DFT results

With r2SCAN+U, we obtain for K₂MnO₄ (Pnma, orthorhombic) a cell volume V of 457.5 Å³ and a number of formula units Z of 4.

With HSE12s, we obtain for LuScZnIn (I4/mmm) a unit cell volume of 353.8 Å³ and a number of atoms in the cell of 16.

With DFT (PBEsol), we obtain for Cs₂PbSnI₆ (P4/m, tetragonal) a unit cell volume (10 atoms) of 461.6 Å³.

Calculations on CuZn4 (P3m1) with DFT (r2SCAN) yield a volume of the unit cell (5 atoms) of 67.20 Å³.

With PET-OMat-S (machine-learned potential), we obtain for LiNbO3-type MgTiO3 (R3c) a volume of the unit cell (hexagonal axes, 30 atoms) of 315.7 Å³.

With hybrid DFT (HSE06), we obtain for Zn2AlBiO6 (R3) a unit cell volume (hexagonal axes, Z = 3) of 324.9 Å³.

Calculations on LuOsSi₃ (I4mm, tetragonal) with optPBE-vdW yield a unit cell volume of 172.9 Å³, a number of atoms in the cell of 10 and a volume per atom of 17.29 Å³.

With rev-vdW-DF2, we obtain for WMoSe₄ (Pmmn, orthorhombic) a volume of the unit cell of 246.8 Å³ and a number of formula units Z of 2.

Calculations on mohite (Cu₂SnS₃) with SevenNet-l3i5 (machine-learned potential) yield a unit cell volume (Z = 4) of 491.1 Å³ and a volume per atom of 20.46 Å³.

Calculations on VO2F (Cmcm) with DFT (r2SCAN) yield a volume of the conventional unit cell of 199.5 Å³ and a number of atoms in the cell of 16.

Calculations on Ca₄BiTe₂I (I4/mmm, tetragonal) with TPSSh yield a cell volume V (16 atoms) of 538.0 Å³ and a volume per atom of 33.63 Å³.

With SevenNet-0 (machine-learned potential), we obtain for CoRuTa4 (P4/mmm) a volume of the conventional unit cell (Z = 1) of 110.4 Å³.

Calculations on FePt₃Ni₄ (Immm, orthorhombic) with DFT (PBEsol) yield a unit cell volume of 198.7 Å³ and a number of formula units Z of 2.

Calculations on MgMn₄O₈ (R3̄m, rhombohedral) with r2SCAN+U yield a unit-cell volume (hexagonal axes, Z = 3) of 437.2 Å³.

With BLYP, we obtain for chalcopyrite AgFeSe2 (I-42d) a volume of the conventional unit cell of 412.8 Å³ and a number of formula units Z of 4.

Calculations on Cd₃Be₃Se₅Te (P3m1, trigonal) with DFT (r2SCAN) yield a volume of the unit cell of 284.6 Å³, a number of formula units Z of 1 and a volume per atom of 23.72 Å³.

With DFT (r2SCAN), we obtain for ZrNi₅Si (P4/mmm, tetragonal) a unit cell volume (Z = 1) of 87.85 Å³.

Calculations on GaP (R-3m) with DFT-LDA yield a unit cell volume (hexagonal axes, Z = 6) of 235.1 Å³ and a volume per atom of 19.60 Å³.

With rev-vdW-DF2, we obtain for Na₂La₂SbCl₅ (I4/mmm, tetragonal) a cell volume (20 atoms) of 676.6 Å³.

With DFT (PBE), we obtain for TiSi₂ (Fm3̄m, cubic) a volume of the conventional unit cell of 210.6 Å³, a number of formula units Z of 4 and a volume per atom of 17.55 Å³.

Calculations on HfZr₂N₃ (C2/m, monoclinic) with PET-MAD-S 1.6 (machine-learned potential) yield a unit cell volume (Z = 2) of 144.1 Å³.

Calculations on TlGe₃AsSe₅ (P1, triclinic) with r2SCAN+rVV10 yield a unit cell volume (Z = 1) of 266.9 Å³.

With PET-MAD-S 1.6 (machine-learned potential), we obtain for calcite CaCO3 (R-3c) a cell volume (hexagonal axes) of 368.8 Å³ and a number of formula units Z of 6.

Calculations on SnGeO4 (Cmmm) with DFT (PBE) yield a volume of the unit cell of 135.8 Å³, a number of formula units Z of 2 and a volume per atom of 11.32 Å³.

With vdW-DF3-opt2, we obtain for Pb₃O₄ (P4₂/mbc, tetragonal) a unit cell volume of 529.2 Å³ and a number of formula units Z of 4.

With DFT (r2SCAN), we obtain for SrCu₂Sb₂ (C2/m, monoclinic) a cell volume V (10 atoms) of 226.7 Å³.

With MACE-MPA-0 (machine-learned potential), we obtain for MgTe (F-43m) a volume of the unit cell (Z = 4) of 273.2 Å³.

Calculations on Sr₃STe₂ (P3̄m1, trigonal) with optB88-vdW yield a volume of the conventional unit cell of 204.0 Å³ and a number of formula units Z of 1.

With DFT (r2SCAN), we obtain for YLiSTe (R-3m) a unit cell volume (hexagonal axes) of 602.7 Å³ and a number of atoms in the cell of 24.

With PET-OMat-S (machine-learned potential), we obtain for Zr5CN4 (R-3m) a cell volume V (hexagonal axes, Z = 3) of 370.1 Å³.

With DFT (r2SCAN), we obtain for CaTi2O5 (Pmmn) a volume of the unit cell of 205.1 Å³, a number of atoms in the cell of 16 and a volume per atom of 12.82 Å³.

With DFT (PBEsol), we obtain for Ca₂Pd₃AgIn₄ (P4̄m2, tetragonal) a unit cell volume of 219.5 Å³, a number of formula units Z of 1 and a volume per atom of 21.95 Å³.